Simulation summary

We ran DFT (r2SCAN) on GaNi5Pt2Si2 in No. 127 and found that its bare intraband plasma frequency ħω_p is 2.28 eV, its lowest principal unscreened plasma frequency is 1.93 eV, its energy of the lowest-lying plasmon is 19.76 eV, its negative of the ratio of the real to the imaginary part of the permittivity at 633 nm is 0.19, its solar absorptance of an opaque sample is 39 % and its daylight transmission at 10 nm thickness is 22 %.
When Au5Ga2Zn2 in No. 12 is calculated with DFT (r2SCAN), the bare intraband plasma frequency ħω_p is 6.06 eV, the lowest principal unscreened plasma frequency is 5.59 eV, the energy of the lowest-lying plasmon is 10.71 eV, the negative of the ratio of the real to the imaginary part of the permittivity at 633 nm is 0.75, the solar absorptance of an opaque sample is 25 % and the daylight transmission at 10 nm thickness is 23 %.
When Ni4PdPt4 in No. 139 is calculated with DFT (r2SCAN), the bare intraband plasma frequency ħω_p is 5.93 eV, the lowest principal unscreened plasma frequency is 5.80 eV, the negative of the ratio of the real to the imaginary part of the permittivity at 633 nm is 0.75, the solar absorptance of an opaque sample is 26 %, the daylight transmission at 10 nm thickness is 19 % and the spectral extent of optical hyperbolicity is 0.00 eV.
We ran DFT (r2SCAN) on Pd9Cu2Zn in P4/mmm and found that its bare intraband plasma frequency ħω_p is 5.97 eV, its lowest principal unscreened plasma frequency is 5.77 eV, its negative of the ratio of the real to the imaginary part of the permittivity at 633 nm is 0.71, its solar absorptance of an opaque sample is 27 %, its daylight transmission at 10 nm thickness is 25 % and its spectral extent of optical hyperbolicity is 0.00 eV.
We ran DFT (r2SCAN) on TaV4B6 in Cmmm and found that its bare intraband plasma frequency ħω_p is 4.24 eV, its lowest principal unscreened plasma frequency is 3.87 eV, its solar absorptance of an opaque sample is 42 %, its daylight transmission at 10 nm thickness is 24 %, its spectral extent of optical hyperbolicity is 0.00 eV and its average imaginary part of the interband relative permittivity (800–2500 nm) is 39.
We ran DFT (r2SCAN) on HfRh4Zn2Al in P4/mmm and found that its bare intraband plasma frequency ħω_p is 4.05 eV, its lowest principal unscreened plasma frequency is 3.98 eV, its energy of the lowest-lying plasmon is 17.54 eV, its solar absorptance of an opaque sample is 47 %, its daylight transmission at 10 nm thickness is 23 % and its spectral extent of optical hyperbolicity is 0.00 eV.
We ran DFT (r2SCAN) on AgGa2Y in No. 63 and found that its bare intraband plasma frequency ħω_p is 4.30 eV, its lowest principal unscreened plasma frequency is 3.90 eV, its energy of the lowest-lying plasmon is 13.67 eV, its solar absorptance of an opaque sample is 43 %, its daylight transmission at 10 nm thickness is 21 % and its spectral extent of optical hyperbolicity is 0.00 eV.
When CdSr in No. 221 is calculated with DFT (r2SCAN), the bare intraband plasma frequency ħω_p is 5.19 eV, the energy of the lowest-lying plasmon is 8.49 eV, the negative of the ratio of the real to the imaginary part of the permittivity at 633 nm is 0.50, the solar absorptance of an opaque sample is 33 %, the daylight transmission at 10 nm thickness is 40 % and the average imaginary part of the interband relative permittivity (800–2500 nm) is 20.